Calculated properties

[r²SCAN] LiPb2CeS4 (space group P2/m): electron m* (∥ b) = 2.2 m0, mn* at 18° to the bc-plane normal = 5.2 m0, electron effective mass in a direction tilted 18 degrees from the c axis = 12 m0
[r2SCAN+U+rVV10] RbLiCoBr4 (space group P21/m, no. 11): electron m* (∥ b) = 20 m0, effective mass mn* for electrons 6° away from the a axis = 26 m0
[r²SCAN] La3NbO4Se2F2 (space group Pnma, no. 62): electron m* (∥ b) = 0.81 m0, electron effective mass along a = 15 m0
[r2SCAN+rVV10] Cs3Ba2UTe6 (space group C2/m, no. 12): effective mass mn* for electrons 10° away from the a axis = 1.7 m0, electron mass 10° off the ab-plane normal = 8.5 m0, electron m* (∥ b) = 22 m0
[r²SCAN] Li4MgTeO6 (space group C2, no. 5): electron effective mass at 10° from [101] = 0.58 m0, electron m* (∥ b) = 0.66 m0, electron effective mass at 10° from [10−1] = 0.86 m0
[r2SCAN+rVV10] Np2H2I3Cl (space group P3m1, no. 156): electron effective mass in the ab plane = 1.4 m0, electron effective mass along [001] = 22 m0
[r²SCAN] NaHfO(PO4) (space group C2/c, no. 15): electron effective mass in a direction tilted 7 degrees from the c axis = 0.89 m0, electron m* (∥ b) = 1.4 m0, mn* at 7° to the bc-plane normal = 2.0 m0
[r²SCAN] RbSr2Ta3O10 (space group P4/mmm, no. 123): electron effective mass in the ab plane = 0.30 m0
[r²SCAN] CmWN3 (space group Ama2): electron effective mass along a = 0.43 m0, electron effective mass along [001] = 0.65 m0, electron m* (∥ b) = 3.5 m0
[r2SCAN+U] Ba2LaWO6 (space group P21/c, no. 14): electron mass 5° off the ab-plane normal = 8.0 m0, effective electron mass m*e (⊥ to that direction) = 0.68 m0
[r²SCAN] Gd2ReO5 (space group I4/m, no. 87): electron effective mass in the ab plane = 1.9 m0, electron effective mass along [001] = 1.3 m0
[r2SCAN+U] K3MoF8 (space group C2/c, no. 15): electron m* (∥ b) = 42 m0, effective mass mn* for electrons 4° away from the a axis = 43 m0
[r2SCAN+rVV10] C22H34N2Ni2O20 (space group P-1, no. 2): effective mass mn* for electrons 4° away from the a axis = 6.7 m0, electron effective mass at 17° from [01−1] = 9.8 m0, electron mass 19° off the ab-plane normal = 19 m0
[r²SCAN] Mg3ZnO4 (space group Cm, no. 8): electron m* (∥ b) = 0.33 m0, electron effective mass along a = 0.34 m0, electron effective mass perpendicular to the ab plane = 0.35 m0
[r2SCAN+U+rVV10] Mn2F7 (space group C2/c, no. 15): electron effective mass at 22° from [101] = 0.31 m0
[r2SCAN+U] KNaV4O9·2H2O (space group C2/c, no. 15): mn* at 6° to the bc-plane normal = 9.5 m0
[r2SCAN+rVV10] C11H14N2O4 (space group P-1, no. 2): electron effective mass at 18° from [10−1] = 25 m0, effective electron mass at 28° to the b* axis = 47 m0
[r2SCAN+U] CdNi(SO4)2 (space group P-3m1, no. 164): electron effective mass in the ab plane = 2.0 m0, electron effective mass along [001] = 6.2 m0
[r2SCAN+U] Co2OF3 (space group Imma, no. 74): electron effective mass along [001] = 4.4 m0, electron m* (∥ b) = 6.8 m0, electron effective mass along a = 12 m0
[r2SCAN+rVV10] C10H12AgAsF6N4 (space group C2/c): electron effective mass at 14° from [101] = 2.0 m0, electron effective mass at 7° from [10−1] = 4.3 m0, electron m* (∥ b) = 15 m0
[r²SCAN] RbNbF5 (space group C2/c, no. 15): electron effective mass along [001] = 1.8 m0
[r2SCAN+rVV10] InCSO3F3 (space group P-1, no. 2): mn* at 10° to the bc-plane normal = 0.78 m0, me* at 9° from b = 1.9 m0
[r2SCAN+rVV10] C12H12Br3N2Sb (space group P-1, no. 2): electron effective mass at 10° from [110] = 1.2 m0, electron effective mass at 14° from [1−10] = 2.4 m0, electron mass 15° off the ab-plane normal = 8.4 m0
[r²SCAN] BaTi(AsO4)2 (space group P-3, no. 147): electron effective mass in the ab plane = 2.4 m0, electron effective mass along [001] = 23 m0
[r2SCAN+rVV10] MgSeO3·6H2O (space group R3): electron effective mass in the ab plane = 4.2 m0, electron effective mass along [001] = 1.7 m0
[r²SCAN] BaBiO2F (space group P21/m, no. 11): effective mass mn* for electrons 10° away from the a axis = 1.1 m0, electron m* (∥ b) = 1.3 m0, electron mass 10° off the ab-plane normal = 3.1 m0
[r2SCAN+U] Tl2CuNiCl6 (space group I4/mmm, no. 139): electron effective mass in the ab plane = 2.1 m0, electron effective mass along [001] = 8.7 m0
[r2SCAN+rVV10] AgCu2NbSe4 (space group P-42m): electron effective mass in the ab plane = 1.0 m0, electron effective mass along [001] = 1.5 m0
[r2SCAN+rVV10] CsKEu2Bi2 (space group P4mm, no. 99): electron effective mass in the ab plane = 0.76 m0, electron effective mass along [001] = 0.72 m0
[r²SCAN] Li2YSbS4 (space group Imma, no. 74): electron effective mass along a = 0.23 m0, electron effective mass along [001] = 0.72 m0, electron m* (∥ b) = 1.1 m0
[r2SCAN+rVV10] Sr2ScInSe5 (space group Cmc21, no. 36): electron effective mass along a = 0.29 m0, electron effective mass along [001] = 0.56 m0, electron m* (∥ b) = 2.5 m0
[r²SCAN] Sr2B5O9(OH) (space group P21/c, no. 14): electron m* (∥ b) = 0.57 m0, electron mass 8° off the ab-plane normal = 0.79 m0, effective mass mn* for electrons 8° away from the a axis = 0.86 m0